According to r2SCAN meta-GGA, BaRa2In3Si3H3 [R3] has an elastic-constant Debye temperature TD of 270.7 K.
At the HISS level, BeZnTe2 [I-42d] shows an elastic-constant Debye temperature TD of 285.7 K.
At the DFT (PBEsol) level, Lu2Al2GaN5 [R-3m] shows an elastic-constant Debye temperature TD of 549.2 K.
At the DFT (PBEsol) level, Pb3HgSn2S6 [C2/m] shows an elastic-constant Debye temperature TD of 203.2 K.
At the MEAM (force field) level, L12 TiNi3 [Pm-3m] shows an elastic-constant Debye temperature TD of 491.9 K.
At the DFT (PBEsol) level, LuTaC2 [R-3m] shows an elastic-constant Debye temperature TD of 530.6 K.
According to HSE06 hybrid DFT, CdZn3S2Se2 [R3m] has an elastic-constant Debye temperature TD of 273.8 K.
According to DFT (PBEsol), NbB4 [C2/m] has an elastic-constant Debye temperature TD of 993.5 K.
According to DFT (PBEsol), Li2BaSiTe4 [I-42m] has an elastic-constant Debye temperature TD of 184.8 K.
According to DFT (PBEsol), lithium bismuthate [R3c] has an elastic-constant Debye temperature TD of 432.2 K.
According to PET-OMAD-S (machine-learned potential), Zn2In2GaGe [P-1] (P-1 configuration, 67% heteroatomic pairs) has an elastic-constant Debye temperature TD of 167.6 K.
At the r2SCAN meta-GGA level, CV2 [P-3m1] shows an elastic-constant Debye temperature TD of 671.1 K. As measured, VC0.5 (alloy, orthorhombic, Pbcn) has a Debye temperature of 490 K (calorimetric).